Simulation summary

Task: estimate the r²SCAN+rVV10 result for BaCdSb2Yb (Cmc21).
Answer: energy above hull (E_hull) 0.0 meV atom⁻¹, atomisation energy per atom 3.33 eV/atom, density of states at the Fermi energy 0.26 per eV per atom, bare electronic specific heat coefficient γ 3.10 mJ/(mol K²), ρ_calc 6.87 g/cm^3 and formation energy with SOC -1.042 eV/atom

Task: estimate the r2SCAN meta-GGA result for Sc2Ru5GaSi2 (P4/mbm).
Answer: energy above hull (E_hull) 0.0 meV atom⁻¹, atomisation energy per atom 5.88 eV/atom, density of states at the Fermi energy 0.63 per eV per atom, bare electronic specific heat coefficient γ 15.0 mJ/(mol K²) and ρ_calc 8.10 g/cm^3

Task: estimate the r2SCAN meta-GGA result for OsSi2 (C2/m).
Answer: energy above hull (E_hull) 72 meV atom⁻¹, atomisation energy per atom 6.23 eV/atom, density of states at the Fermi energy 0.09 per eV per atom, bare electronic specific heat coefficient γ 0.63 mJ/(mol K²), ρ_calc 9.64 g/cm^3 and formation energy with SOC -0.387 eV/atom
In experiments on OsSi2 (Cmce), the formation enthalpy is -114.7 kJ/mol, or -0.3963 eV/atom. In experiments on OsSi2 (orthorhombic, Cmce), the density is 9.66 g/cm³.

Task: estimate the r2SCAN meta-GGA result for CCdCoY2 (P4/mmm).
Answer: energy above hull (E_hull) 27 meV atom⁻¹, atomisation energy per atom 4.69 eV/atom, density of states at the Fermi energy 0.47 per eV per atom, bare electronic specific heat coefficient γ 5.55 mJ/(mol K²) and ρ_calc 6.32 g/cm^3

Q: What does r²SCAN+rVV10 give for In3ScTe6Y2 (C2/m)?
A: The energy above hull (E_hull) is 24 meV atom⁻¹, the atomisation energy per atom is 4.08 eV/atom, the density of states at the Fermi energy is 0.05 per eV per atom, the bare electronic specific heat coefficient γ is 1.3 mJ/(mol K²), the ρ_calc is 5.72 g/cm^3 and the formation energy with SOC is -1.077 eV/atom.

Task: estimate the r2SCAN meta-GGA result for ScZr2Zn5 (I4/mmm).
Answer: energy above hull (E_hull) 64 meV atom⁻¹, atomisation energy per atom 3.16 eV/atom, density of states at the Fermi energy 0.46 per eV per atom, bare electronic specific heat coefficient γ 8.64 mJ/(mol K²) and ρ_calc 6.76 g/cm^3

Task: estimate the r2SCAN meta-GGA result for RuTi2V2 (I4/mmm).
Answer: energy above hull (E_hull) 0.0 meV atom⁻¹, atomisation energy per atom 5.36 eV/atom, density of states at the Fermi energy 0.65 per eV per atom, bare electronic specific heat coefficient γ 7.65 mJ/(mol K²) and ρ_calc 6.70 g/cm^3

Task: estimate the r2SCAN meta-GGA result for Mn2SiB2 (Cmmm).
Answer: energy above hull (E_hull) 77 meV atom⁻¹, atomisation energy per atom 5.00 eV/atom, density of states at the Fermi energy 0.17 per eV per atom, bare electronic specific heat coefficient γ 1.95 mJ/(mol K²) and ρ_calc 5.83 g/cm^3

Q: What does r2SCAN meta-GGA give for Fe6RhSi (P4/mmm)?
A: The energy above hull (E_hull) is 106 meV atom⁻¹, the atomisation energy per atom is 4.89 eV/atom, the density of states at the Fermi energy is 0.70 per eV per atom, the bare electronic specific heat coefficient γ is 13.12 mJ/(mol K²) and the ρ_calc is 8.01 g/cm^3.

Task: estimate the r2SCAN meta-GGA result for Cu3MgPd4 (P4/mmm).
Answer: energy above hull (E_hull) 2 meV atom⁻¹, atomisation energy per atom 4.04 eV/atom, density of states at the Fermi energy 0.22 per eV per atom, bare electronic specific heat coefficient γ 4.08 mJ/(mol K²) and ρ_calc 9.71 g/cm^3

Q: What does r2SCAN meta-GGA give for CRh6Zr2 (Fm-3m)?
A: The energy above hull (E_hull) is 0.0 meV atom⁻¹, the atomisation energy per atom is 6.46 eV/atom, the density of states at the Fermi energy is 0.72 per eV per atom, the bare electronic specific heat coefficient γ is 15.30 mJ/(mol K²) and the ρ_calc is 10.54 g/cm^3.

Task: estimate the r2SCAN meta-GGA result for F2MgMnO8P2V (P-1).
Answer: energy above hull (E_hull) 44 meV atom⁻¹, atomisation energy per atom 5.39 eV/atom, density of states at the Fermi energy 0.19 per eV per atom, bare electronic specific heat coefficient γ 6.8 mJ/(mol K²) and ρ_calc 3.39 g/cm^3

Q: What does r2SCAN meta-GGA give for C5Ca4Co2Ni (C2/m)?
A: The energy above hull (E_hull) is 66 meV atom⁻¹, the atomisation energy per atom is 5.19 eV/atom, the density of states at the Fermi energy is 0.33 per eV per atom, the bare electronic specific heat coefficient γ is 9.5 mJ/(mol K²) and the ρ_calc is 3.55 g/cm^3.

Q: What does r2SCAN meta-GGA give for Zr3Ni2Ga6 (Pmmn)?
A: The energy above hull (E_hull) is 63 meV atom⁻¹, the atomisation energy per atom is 4.52 eV/atom, the density of states at the Fermi energy is 0.38 per eV per atom, the bare electronic specific heat coefficient γ is 9.8 mJ/(mol K²) and the ρ_calc is 7.62 g/cm^3.

Task: estimate the r2SCAN meta-GGA result for Ag2Eu (Imma).
Answer: energy above hull (E_hull) 0.0 meV atom⁻¹, atomisation energy per atom 2.94 eV/atom, density of states at the Fermi energy 0.45 per eV per atom, bare electronic specific heat coefficient γ 3.15 mJ/(mol K²) and ρ_calc 8.40 g/cm^3

Task: estimate the r2SCAN meta-GGA result for AgAl4La (C2/m).
Answer: energy above hull (E_hull) 87 meV atom⁻¹, atomisation energy per atom 3.83 eV/atom, density of states at the Fermi energy 0.32 per eV per atom, bare electronic specific heat coefficient γ 4.50 mJ/(mol K²) and ρ_calc 4.80 g/cm^3